Calculated properties

compound	symmetry	theory	cell volume (Z = 4) [Å³]	volume per atom [Å³]
rock-salt InP	Fm-3m	DFT (r2SCAN)	165.9	20.74